Simulation summary

HSE06 run on tetragonal Ca4Bi2O [I4/mmm], +1.2% [001]/[100] shear strain finished: mean nearest-neighbor separation = 2.717 angstrom, shortest Bi nearest-neighbour distance = 3.247 angstrom, d_max from Bi to its first coordination shell = 3.378 angstrom
PET-OMAD-S (machine-learned potential) run on Cu2HgSiS4 [I-42m] finished: formation energy = -0.45 eV/atom
r²SCAN run on orthorhombic La2IrGe3 [Pmm2] finished: optical dielectric constant (real part, 633 nm) = 1.3, dielectric loss factor ε″ at 633 nm wavelength = 19
r²SCAN run on orthorhombic Ba(BF4)F [Pmn21] (remark: has imaginary modes) finished: ion-clamped dielectric constant = 2.14, ionic contribution to the dielectric constant = 4.78, refractive index n = 1.46, optical birefringence = 0.016, sub-gap reflectivity R = 0.035, α_e = 6.26 Å³ per formula unit
r²SCAN run on TiNbSn2 [Pmm2] finished: crystal density = 7.70 g/cm³, energy relative to the most stable decomposition products = 43 meV/atom, cohesive energy per atom = 4.64 eV/atom, total DOS at the Fermi energy = 0.44 per eV per atom
r²SCAN run on orthorhombic YMgPd2In4 [Amm2] finished: DOS at the Fermi level = 0.36 per eV per atom
PBEsol run on rhombohedral SrLa2HfO6 [R3], neutral Sr monovacancy, 40-atom host supercell, chemical potentials taken from the elemental phases finished: defect formation energy = 8.44 eV
DD-r2SCANH run on Pb4Cd3SnSe8 [Pm] finished: calculated largest gap near E_F = 0.745 eV, calculated energy gap between occupied and unoccupied states = 0.745 eV
r²SCAN run on orthorhombic Ba2GaSi3 [Pmm2] finished: formation energy = -0.48 eV/atom
r2SCAN with hybrid band edges run on amorphous Si3N4 on 4H-SiC (remark: a learned potential made the glass; this method failed a lab check: barrier for electrons) finished: conduction band offset (Si3N4 relative to 4H-SiC) = 1.14 eV
r2SCAN with HSE06 band edges run on BaAu2O4 [I41/a], N on O's site finished: emission linewidth at 300 K for hole capture by the -1 charge state = 0.32 eV
r2SCAN+rVV10 run on PdCu3(111) [Pm-3m] on BN(0001) [P63/mmc] (remark: this method failed a lab check: work of separation) finished: W_sep = 0.531 J/m2
r²SCAN run on trigonal CaMg5P4 [P-3m1] finished: mean Ca Bader volume = 13.9 Å³, mean Mg Bader volume = 6.4 Å³, mean P Bader volume = 39.8 Å³
r²SCAN run on orthorhombic Be2AsN3 [Cmc21] finished: crystal density = 4.35 g/cm³, energy relative to the most stable decomposition products = -9 meV/atom, cohesive energy per atom = 4.83 eV/atom
r2SCAN+rVV10 run on orthorhombic Cu2HgSiTe2Se2 [Fmm2] finished: hydrostatic pressure coefficient of the energy gap = 15.7 meV/GPa, calculated V(dE_g/dV) = -0.96 eV, calculated direct band gap deformation potential ∂E_g,dir/∂ln V = -1.76 eV, incompressibility K = 61.0 GPa
HSE06+D3(BJ) run on rhombohedral ZrSHCl [R3m], -2.4% [1-100] uniaxial strain finished: softest optical mode frequency at q = 0 (negative if unstable) = 196.7 1/cm
WC run on WMoPtNi [Pmmm] finished: D(E) averaged from about 0.2 eV below to about 0.2 eV above E_F = 0.888 states/eV per atom, mean Fermi velocity ⟨v_F⟩ = 3.373 10⁵ m/s
HISS run on BaGa2Se2Te2 [Cccm] finished: softest optical mode frequency at q = 0 (negative if unstable) = 31.59 1/cm
r2SCAN+rVV10 run on I41/amd TiO2(112) on P-43m Cu3VS4(100) finished: d_min (film–substrate) = 1.87 angstrom
r²SCAN run on hexagonal Zr2NiAs2 [P63/mmc] finished: Zr-4d N(E_F) per eV per Zr atom = 0.31, Ni-3d N(E_F) per eV per Ni atom = 0.079, As-4s N(E_F) per eV per As atom = 0.003, As-4p N(E_F) per eV per As atom = 0.027
r²SCAN run on Zr5AgGe3 [P63/mcm] finished: small-sphere absorption in water over the 400–700 nm range = 15 μm²/μm³, small-sphere absorption in water over the 700–1350 nm range = 5.4 μm²/μm³
r2SCAN with HSE06 band edges run on tetragonal ErBi2O4Cl [P4/mmm], F replacing O (remark: 4f levels left out) finished: (0/+1) defect level above the top of the valence band = 2.44 eV, (0/+1) defect level below the bottom of the conduction band = 0.01 eV
r²SCAN run on rhombohedral Mg2InCr3S8 [R-3m], evaluated at temperature T = 300 K finished: phonon frequency below which 50% of the heat is carried = 51 1/cm, phonon frequency below which 90% of the heat is carried = 153 1/cm
r²SCAN run on orthorhombic Li2Sm2Ge3 [Cmcm] finished: average QTAIM charge of Li = 0.83 e, average QTAIM charge of Sm = 1.44 e, average QTAIM charge of Ge = -1.51 e